Simulation summary

| Compound | Symmetry | Functional | Remark | Result |
|---|---|---|---|---|
| Li2(BF4)F | P-1 | DFT (r2SCAN) | - | volume of the conventional unit cell (Z = 2) 166.6 Å³ |
| Hf<sub>3</sub>CN<sub>2</sub> | P2<sub>1</sub>/m, No. 11 | PET-OMat-S (machine-learned potential) | - | volume of the conventional unit cell 143.7 Å³; number of atoms in the cell 12 |
| cubic Laves phase NaPt<sub>2</sub> | - | DFT (r2SCAN) | - | volume of the conventional unit cell (24 atoms) 425.1 Å³ |
| Pt<sub>5</sub>AuIn<sub>2</sub> | I4/mmm, No. 139 | r2SCAN+SOC | - | volume of the conventional unit cell 262.8 Å³; number of atoms in the cell 16 |
| SrMgZn2 | R-3m | DFT (r2SCAN) | - | volume of the conventional unit cell (hexagonal axes) 304.5 Å³; number of formula units Z 3 |
| TiTaWCu | F-43m, No. 216 | PET-MAD-S 1.6 (machine-learned potential) | - | volume of the conventional unit cell (16 atoms) 246.7 Å³; volume per atom 15.42 Å³ |
| InAlNAs | R3m | DFT (PBE) | - | volume of the conventional unit cell (hexagonal axes, 12 atoms) 215.4 Å³ |
| beta-UO3 | P21 | HSEsol | - | volume of the conventional unit cell 600.0 Å³; number of formula units Z 10 |
| La<sub>2</sub>P | I4/mmm, No. 139 | SevenNet-0 (machine-learned potential) | - | volume of the conventional unit cell (12 atoms) 331.6 Å³ |
| InAlSb<sub>2</sub> | Pmm2, No. 25 | optB88-vdW | - | volume of the conventional unit cell 395.7 Å³; number of formula units Z 3; volume per atom 32.97 Å³ |
| SnPtS2TeSe | Pm | PBE+D3(BJ) | - | volume of the conventional unit cell 266.8 Å³; number of atoms in the cell 12 |
| WSiC2 | P3m1 | DFT (PBEsol) | - | volume of the conventional unit cell (4 atoms) 46.20 Å³ |
| Au<sub>3</sub>Cd | Pm-3m, No. 221 | DFT (r2SCAN) | - | volume of the conventional unit cell 72.08 Å³; number of formula units Z 1 |
| BaAuSn | P-6m2 | DFT (PBEsol) | doubtful: it relaxed to a cell whose proportions differ from the given one's by over 8% | volume of the conventional unit cell (Z = 1) 88.40 Å³ |
| C3H5AuFN | P21/m, monoclinic | r2SCAN+D4+SOC | - | volume of the conventional unit cell 229.7 Å³; number of atoms in the cell 22; volume per atom 10.44 Å³ |
| NaBi<sub>3</sub> | Pmmm, No. 47 | DFT (r2SCAN) | - | volume of the conventional unit cell 127.1 Å³; number of atoms in the cell 4 |
| ilmenite-type CaSnO<sub>3</sub> | - | DFT (PBEsol) | - | volume of the conventional unit cell (hexagonal axes) 400.0 Å³; number of formula units Z 6 |
| Sc<sub>2</sub>InN<sub>3</sub> | Immm, No. 71 | MACE-MPA-0 (machine-learned potential) | - | volume of the conventional unit cell 142.7 Å³; number of atoms in the cell 12 |
| CoPd<sub>2</sub>Sb<sub>8</sub> | P-1, No. 2 | DFT (r2SCAN) | - | volume of the conventional unit cell (Z = 1) 259.7 Å³ |
| Ca<sub>2</sub>MnBiO<sub>6</sub> | C2/m, No. 12 | DFT (PBEsol) | - | volume of the conventional unit cell (Z = 2) 246.7 Å³; volume per atom 12.33 Å³ |
| HgTe | F-43m | r2SCAN0 | - | volume of the conventional unit cell (8 atoms) 277.0 Å³; volume per atom 34.63 Å³ |
| Mg<sub>2</sub>Sc<sub>2</sub>Nb | I4/mmm, No. 139 | DFT (r2SCAN) | - | volume of the conventional unit cell 219.6 Å³; number of formula units Z 2; volume per atom 21.96 Å³ |
| Mn<sub>2</sub>Ir<sub>3</sub>Au<sub>3</sub> | P-4m2, No. 115 | DFT (PBEsol) | - | volume of the conventional unit cell (8 atoms) 118.8 Å³; volume per atom 14.85 Å³ |
| CuZnH<sub>3</sub> | Pm-3m, No. 221 | DFT (PBE) | - | volume of the conventional unit cell (Z = 1) 43.80 Å³ |